monoclinic Ag4ICl5 (space group C2/m, no. 12)
functional: r²SCAN+D4
magnetic moment: 0.00 μB/formula unit

V2Cu3Pd3 (space group C222)
functional: r2SCAN
remark: not the ground state
magnetic moment: 3.86 μB/formula unit

tetragonal ScPt2Co (space group P4/mmm, no. 123)
functional: r2SCAN
remark: other calculations of this phase find no net moment
magnetic moment: 1.67 μB/formula unit

orthorhombic CsBaHgF6 (space group Imma, no. 74)
functional: r2SCAN
magnetic moment: 0.00 μB/formula unit

tetragonal BaPtGe3 (space group I4mm, no. 107)
functional: PBE
magnetic moment: 0.00 μB/formula unit

orthorhombic Ir5Zn2GeB2 (space group Pmc2_1, no. 26)
functional: r2SCAN
magnetic moment: 0.00 μB/formula unit

orthorhombic AlSiS3 (space group Cmc2_1, no. 36)
functional: HSE06+D3
magnetic moment: 0.00 μB/formula unit

monoclinic BaSr2MnCl8 (space group P2/m, no. 10)
functional: r²SCAN+U+rVV10
magnetic moment: 5.00 μB/formula unit

zinc-blende CuBr
functional: r²SCAN-L
magnetic moment: 0.00 μB/formula unit

MnSiO3 (space group R-3)
functional: r²SCAN+U
magnetic moment: 0.00 μB/formula unit

Ca2La2MgTi3O12 (space group P1)
functional: HSE06
magnetic moment: 0.00 μB/formula unit

HfZrN2IBr (space group P21/m)
functional: r2SCAN
magnetic moment: 0.00 μB/formula unit